## Ni9 P5 Sr1 (space group #194)
r2SCAN results
real part of the dielectric constant at a wavelength of 633 nm: 1.8
ε2 at 633 nm: 20

## Hf1 Nb4 Ta5 (space group #123)
r2SCAN results
CIELAB lightness L*: 73
a*: 7
b* value: -1
chroma C*: 7